Calculated properties

[PBE] Fe2TiAl (Fm-3m): largest atomic magnetic moment = 0.61 μB, μ_0M_s = 0.22 T, abs((N_↑ − N_↓)/(N_↑ + N_↓)) at E_F = 87 %, energy advantage of parallel spin alignment over the best alternative arrangement = 24 meV per magnetic atom [observed: Fe2TiAl (phase not stated): saturation moment per atom = 0.0275 μB (4.2 K)]